Simulation summary

r2SCAN+rVV10 run on GdSI (Pmmn) finished: cell volume V (6 atoms) = 209.3 Å³
r²SCAN run on PdNb3Ta4 (P4/mmm, no. 123) finished: unit cell volume (Z = 1) = 141.0 Å³
HSE run on AgAsSe2 (R3m) finished: volume of the conventional unit cell (hexagonal axes) = 259.9 Å³, number of formula units Z = 3
PET-OMat-S (machine-learned potential) run on NbMo3 (Cmcm, no. 63) finished: volume of the conventional unit cell (Z = 4) = 261.6 Å³
r²SCAN run on Cu4Se5S (Pmmn, no. 59) finished: cell volume V = 386.0 Å³, number of atoms in the cell = 20
r2SCAN+rVV10 run on SnAlLiSe4 (I-4, no. 82) finished: unit cell volume (Z = 2) = 365.0 Å³
GGA-PBE run on WBeB (Pnma) finished: conventional cell volume (12 atoms) = 114.7 Å³
r²SCAN run on thiospinel Ti2CuS4 finished: cell volume = 994.6 Å³, number of atoms in the cell = 56